First-principles data

r2SCAN gives K2La(NO3)5·2H2O (space group Fdd2, orthorhombic) an electron effective mass of 19.00 m_e.
rVV10 predicts that a sheet of AlAsSiS (space group P3m1) (3 layers) has an electron effective mass of 0.79 m_e.
r²SCAN+D4+SOC gives At2 Cd1 (space group P42/nmc, tetragonal) an electron effective mass of 0.13 m_e.
rev-vdW-DF2 gives half-Heusler HfPtGe an electron effective mass of 0.26 m_e.
r²SCAN+rVV10 gives C7H9N2O4P (space group P-1, triclinic) an electron effective mass of 5.50 m_e.
HSE06 predicts that ordered Mg0.5Cd0.5S (space group P3m1, trigonal) ((10-10) biaxial strain, ε = +2%) has an electron effective mass of 0.22 m_e.
r²SCAN+rVV10 predicts that Ce3 Rb3 Se8 Th1 (space group R-3m, rhombohedral) has an electron effective mass of 17.00 m_e.
mBEEF predicts that As2 Na4 Sr1 (space group R-3m, rhombohedral) has an electron effective mass of 0.14 m_e.
r2SCAN gives Cu5 F8 In1 (space group C2/m, monoclinic) (remark: doubtful: it relaxed to a cell whose proportions differ from the given one's by over 8%) an electron effective mass of 1.41 m_e.
r2SCAN predicts that ordered AlP0.25As0.25Sb0.5 (space group R3m, rhombohedral) (remark: doubtful) has an electron effective mass of 0.36 m_e.
r²SCAN+rVV10 predicts that C11H11NO3S2 (space group P-1, triclinic) has an electron effective mass of 6.60 m_e.
r2SCAN predicts that Br4 F4 Sn1 Sr3 (space group P4mm, tetragonal) has an electron effective mass of 0.81 m_e.